First-principles data

At the r2SCAN meta-GGA level, Cu₃Zn₄Al [C2/m, No. 12] shows a cell volume V (Z = 2) of 206.6 Å³. At the r2SCAN meta-GGA level, LuRh₃Be₂ [P6/mmm, No. 191] shows a cell volume V (Z = 1) of 82.50 Å³. According to r2SCAN meta-GGA, Mg₂CuAu₃ [Cmmm, No. 65] has a cell volume V of 393.1 Å³ and a number of formula units Z of 4. According to MACE-MPA-0 (machine-learned potential), Ba₆SiGeO₁₀ [I-42m, No. 121] has a cell volume V of 642.9 Å³ and a number of formula units Z of 2. According to r2SCAN meta-GGA, TiTaSiGe [Pmmm] has a cell volume V of 125.8 Å³ and a number of formula units Z of 2. At the GGA-PBEsol level, LaPt₅ [P6/mmm, No. 191] shows a cell volume V of 109.8 Å³ and a number of formula units Z of 1. At the r2SCAN+rVV10 level, Sb(BF₄)F₄ [Cmcm, No. 63] shows a cell volume V (40 atoms) of 512.8 Å³ and a volume per atom of 12.82 Å³. According to GGA-PBEsol, Pb₃ZrHf₂O₉ [Pmm2, No. 25] has a cell volume V (Z = 1) of 213.5 Å³. According to PET-OMat-S (machine-learned potential), PuOs₂Ge₂ [I4/mmm, No. 139] has a cell volume V (10 atoms) of 182.0 Å³. According to r2SCAN meta-GGA, Zr4RuRh3 [I4/mmm] has a cell volume V of 281.1 Å³ and a number of atoms in the cell of 16. According to DFT-LDA, argentous oxide [P4₂/mnm, No. 136] has a cell volume V (6 atoms) of 87.71 Å³ and a volume per atom of 14.62 Å³. At the r2SCAN+rVV10 level, AuPbSn [P6₃mc, No. 186] shows a cell volume V (6 atoms) of 179.2 Å³. According to optB88-vdW, lithium gallium oxide [R-3m, No. 166] has a cell volume V (hexagonal axes, Z = 3) of 135.6 Å³. At the GGA-PBEsol level, Li₂AlPt₃Pd₆ [C2/m, No. 12] shows a cell volume V of 338.3 Å³ and a number of atoms in the cell of 24. At the GGA-PBE level, Nb5MoRhGa [Pmm2] shows a cell volume V of 135.5 Å³ and a number of formula units Z of 1. According to GGA-PBEsol, Ga₄Al₂P₅Sb [Cm, No. 8] has a cell volume V of 515.8 Å³ and a number of formula units Z of 2. According to GGA-PBE, cubic strontium stannate has a cell volume V (Z = 1) of 69.26 Å³ and a volume per atom of 13.85 Å³. According to r2SCAN+rVV10, ZrV₂S₅Se [Cm, No. 8] has a cell volume V of 361.3 Å³ and a number of formula units Z of 2. According to r2SCAN meta-GGA, La2PdCu3 [Imm2] has a cell volume V (12 atoms) of 253.2 Å³ and a volume per atom of 21.10 Å³. At the PET-OMat-S (machine-learned potential) level, Ru₃CuCo₃ [R3m, No. 160] shows a cell volume V (hexagonal axes) of 261.6 Å³, a number of formula units Z of 3 and a volume per atom of 12.46 Å³. According to r2SCAN meta-GGA, Ti12Rh8Au5 [I4/mmm] has a cell volume V (50 atoms) of 780.5 Å³. According to PET-OMat-S (machine-learned potential), IrPd2 [Pnma] has a cell volume V of 179.9 Å³ and a number of atoms in the cell of 12. According to PET-MAD-S 1.6+D3(BJ) (machine-learned potential), ordered In₀.₂Al₀.₈Sb₀.₈P₀.₂ [Cm, No. 8] has a cell volume V (20 atoms) of 557.7 Å³. According to MS2, ordered Cd₀.₅Mg₀.₅O [P6₃/mmc, No. 194] has a cell volume V of 126.4 Å³ and a number of atoms in the cell of 8. At the r2SCAN meta-GGA level, ordered Hg₀.₅Zn₀.₅Se [P6₃mc, No. 186] shows a cell volume V (8 atoms) of 207.7 Å³ and a volume per atom of 25.96 Å³. At the AM05 level, NaCu₃O₂ [P-3m1, No. 164] shows a cell volume V of 88.98 Å³ and a number of formula units Z of 1. According to GGA-PBE, MgRuGe [P4/nmm] has a cell volume V (Z = 2) of 105.6 Å³. At the r2SCAN+U level, MnTaMoO₆ [P4₂nm, No. 102] shows a cell volume V of 208.3 Å³ and a number of atoms in the cell of 18. According to r2SCAN meta-GGA, Y₅Rh₄Si₁₀ [P4/mbm, No. 127] has a cell volume V (38 atoms) of 674.1 Å³. According to r2SCAN meta-GGA, Ni₄Al₃Ge [R3, No. 146] has a cell volume V (hexagonal axes) of 289.4 Å³ and a number of formula units Z of 3. According to GGA-PBEsol, antiperovskite La₃InO has a cell volume V of 125.8 Å³ and a number of atoms in the cell of 5. At the GGA-PBE level, V₂Al₉Pb₃ [P-3m1, No. 164] shows a cell volume V of 295.8 Å³ and a number of formula units Z of 1.